Computed values

## ε-NTi<sub>2</sub>
r2SCAN results
CIE 1976 lightness: 76
a* (CIELAB colour): -2
CIELAB b*: 2
chroma C*: 3

## ordered ScTe<sub>0.5</sub>S<sub>0.5</sub> (R3m), neutral S vacancy defect, pure-element reservoirs, 28-atom supercell
SevenNet-l3i5 (machine-learned potential) results
formation enthalpy: 4.3 eV

## F<sub>8</sub>Ge<sub>2</sub>W (P-1)
r²SCAN+U+rVV10 results
mean local plus induced spin moment per W atom: 2 μ_B

## As<sub>2</sub>C<sub>2</sub>Hf<sub>3</sub>Nb (P3m1)
r2SCAN results
plasma energy ħω_p: 3.37 eV
root mean square (RMS) electron velocity on the Fermi surface: 3.93 ×10⁵ m/s
interconnect figure of merit ρλ: 18.0 ×10⁻¹⁶ Ω m²
minimum unscreened plasma frequency: 2.76 eV
Drude plasma energy (maximum over directions): 3.64 eV
ρ × λ (best axis): 15.6 ×10⁻¹⁶ Ω m²

## BCaIr (P-6m2)
r2SCAN results
wavelength of the dip in R(λ): 700 nm
reflectivity at the dip wavelength: 21 %

## Au<sub>3</sub>Ge<sub>2</sub>Sr (C2/m)
r2SCAN results
spectral width of the indefinite-permittivity range: 0.00 eV
mean imaginary part of the interband dielectric function from 800 to 2500 nm: 31

## film of orthorhombic ScAlO<sub>3</sub>(100) on cubic Ge(110)
r²SCAN+rVV10 with HSE06 band edges results
hole barrier from ScAlO<sub>3</sub> into Ge: -4.28 eV
electron barrier from Ge into ScAlO<sub>3</sub>: 1.59 eV

## Mg3Ta6O11 (P-3m1), temperature: 300
Boltzmann equation in PET-MAD, on a structure that the potential relaxed and DFT didn't results
direction-averaged lattice thermal conductivity at 300 K from the phonon BTE with a machine-learning interatomic potential: 10.92 W/(m K)
BTE-calculated κ<sub>latt</sub> in the direction of easiest heat flow at 300 K (ML interatomic potential): 11.64 W/(m K)
LTC in the most thermally resistive direction at 300 K from the phonon Boltzmann equation with MLIP force constants: 9.48 W/(m K)
max-to-min anisotropy ratio of the phonon thermal conductivity at 300 K from BTE calculations with a machine-learned force field: 1.23
direction-averaged LTC in the isotopically pure limit at 300 K (MLP-based phonon BTE): 11.09 W/(m K)
mode-averaged relative phonon linewidth ⟨Γ/ω⟩ (MLFF + BTE, 300 K): 0.87 %